1. Ga₃AuCu₁₂ (space group P4/mmm, tetragonal): r²SCAN imaginary dielectric function ε2 (interband only) at 0.5 eV 100, imaginary dielectric function ε2 (interband only) at 0.75 eV 41, imaginary dielectric function ε2 (interband only) at 1 eV 25, imaginary dielectric function ε2 (interband only) at 1.25 eV 14, imaginary dielectric function ε2 (interband only) at 1.5 eV 8.6, imaginary dielectric function ε2 (interband only) at 2 eV 7.1
2. W₃CuSr₈O₁₈ (space group P-1, triclinic): r²SCAN+U magnetic moment at the Cu site 0.71 Bohr magnetons